{"formula": "Sc3VO4Br4", "sg": "Fmm2", "case": "at 1.5 GPa", "xc": "HSE06+D3(BJ)", "remark": "without LO-TO splitting", "highest phonon wavenumber at q = 0 (without LO–TO splitting) [cm^-1]": 692}
{"formula": "olivine-type CaMnSiO4", "xc": "HSE06", "calculated band gap E_g [eV]": 4.20}
{"formula": "α-Ga4GeO8", "sg": "C2/m", "case": "at 300 K", "xc": "r2SCAN", "lattice thermal conductivity [W/(m K)]": 15, "lattice contribution to thermal conductivity in the isotopically pure limit [W/(m K)]": 15, "lattice thermal conductivity including grain-boundary scattering (100 nm grains) [W/(m K)]": 8.9, "phonon thermal diffusivity D_ph [mm²/s]": 5.4, "constant-volume volumetric heat capacity ρc_v [MJ/(m³ K)]": 2.76, "heat-capacity-weighted relative anharmonic linewidth (% of phonon frequency)": 1.4}
{"formula": "Sn4SSeTe2", "sg": "R-3m", "case": "at 1.5 GPa", "xc": "r2SCAN", "remark": "without LO-TO splitting", "highest phonon wavenumber at q = 0 (without LO–TO splitting) [cm^-1]": 195}
{"formula": "BeCd3Se4", "sg": "P-43m", "xc": "r2SCAN+D4", "maximum zone-centre phonon frequency ω_max of the modelled cell [cm^-1]": 423.1}
{"formula": "FeSe2", "sg": "Pa-3", "case": "As on Se's site, in the growth that favours it most", "xc": "r2SCAN with HSE06 band edges", "charge-state 0 formation energy (E_F at the VB maximum) [eV]": 0.83, "charge-state -1 formation energy (E_F at the VB maximum) [eV]": 2.31}
{"formula": "Cr6AlSi", "sg": "Pm-3", "xc": "r2SCAN", "dip position in the reflection spectrum [nm]": 580, "reflectance at the local minimum of the reflection spectrum [%]": 53}
{"formula": "C8H18N4O3", "sg": "C2/c", "xc": "r2SCAN+rVV10", "mean Bader charge on carbon atoms [e]": 0.50, "mean Bader charge on hydrogen atoms [e]": 0.14, "mean Bader charge on oxygen atoms [e]": -1.17, "mean Bader charge on nitrogen atoms [e]": -0.76}
{"formula": "Ag2Zn2In2Se3S3", "sg": "P1", "xc": "PBEsol", "remark": "doubtful: it relaxed to a cell whose proportions differ from the given one's by over 8%", "incompressibility [GPa]": 61}
{"formula": "GaZn2SbSO5", "sg": "P1", "xc": "PBEsol", "lowest ω_opt(Γ) (< 0 if imaginary) [cm^-1]": 69.46}
{"formula": "Mg2NiO3", "sg": "P-3m1", "xc": "HSE06", "average volume per atom [Å3/atom]": 9.2}
{"formula": "Sc4AlN4", "sg": "I4/mmm", "xc": "r2SCAN", "density ρ [g/cm3]": 4.07, "energy above the convex hull of competing phases [meV/atom]": 81, "energy of cohesion [eV atom⁻¹]": 6.20, "DOS at E_F [per eV per atom]": 0.21}
{"formula": "Y10OsAl3", "sg": "P6_3/mmc", "xc": "r2SCAN", "Y 4d PDOS at E_F (states/eV/Y atom)": 0.80, "Os 5d PDOS at E_F (states/eV/Os atom)": 0.16, "Al 3p PDOS at E_F (states/eV/Al atom)": 0.35}
{"formula": "SrAlGaGe2", "sg": "I-4m2", "xc": "PBEsol", "incompressibility [GPa]": 51}
{"formula": "CuGaSnSe4", "sg": "I-4", "xc": "HSE06+SOC", "σ/τ (undoped, 900 K) [×10¹⁸ per Ω m s]": 0.0015}
{"formula": "CuAsS2", "sg": "Pnma", "xc": "PBEsol", "incompressibility [GPa]": 53}
{"formula": "Ca7HfN6", "sg": "Ibam", "xc": "r2SCAN", "energy above the convex hull [meV/atom]": 53, "energy of cohesion [eV atom⁻¹]": 4.70, "density ρ [g/cm3]": 3.75, "ΔE_f with SOC [eV atom⁻¹]": -1.157}
{"formula": "Sr0.75Ba2.25GeO", "sg": "Pnma", "case": "random alloy", "xc": "r2SCAN+rVV10", "energy of mixing [meV/atom]": 12.7, "interaction parameter Ω [eV per shared site]": 0.112, "density ρ [g/cm3]": 5.27, "(V − V_Vegard)/V_Vegard [%]": 0.2}
{"formula": "Na4FeRhO6", "sg": "C2", "xc": "HSE06", "calculated band gap E_g [eV]": 1.13}
{"formula": "Na2In2IrO6", "sg": "C2/m", "xc": "r2SCAN", "Ir–O nearest-neighbor distance [angstrom]": 2.02, "In–O nearest-neighbor distance [angstrom]": 2.17, "Na–O nearest-neighbor distance [angstrom]": 2.38}
{"formula": "KTb(C2O4)(SO4)·H2O", "sg": "P21/c", "xc": "r2SCAN+rVV10", "absolute value of eQV_zz/h at the sulfur nucleus [MHz]": 2.44, "highest nuclear quadrupole resonance frequency of sulfur [MHz]": 1.32}
{"formula": "Rb2AcNpO6", "sg": "Fm-3m", "xc": "r2SCAN", "main component V_zz of the EFG tensor at Rb [×10²¹ V/m²]": 0.00, "main component V_zz of the EFG tensor at Ac [×10²¹ V/m²]": 0.00, "main component V_zz of the EFG tensor at Np [×10²¹ V/m²]": 0.00, "main component V_zz of the EFG tensor at O [×10²¹ V/m²]": 2.95, "EFG asymmetry (O)": 0.00, "absolute value of eQV_zz/h at the oxygen nucleus [MHz]": 1.83}
{"formula": "YAl3C3", "sg": "P6_3/mmc", "xc": "HSE06", "calculated band gap E_g [eV]": 0.60}
{"formula": "amorphous As13Ge10Te77", "xc": "r2SCAN+rVV10", "remark": "a learned potential made the glass; its conductivities tend to be high", "minimum thermal conductivity κ_min at 300 K from the Cahill model [W/(m K)]": 0.23, "high-T Cahill-Watson-Pohl minimum thermal conductivity [W/(m K)]": 0.23, "longitudinal sound velocity [km/s]": 2.15, "transverse sound velocity v_t [km/s]": 1.15}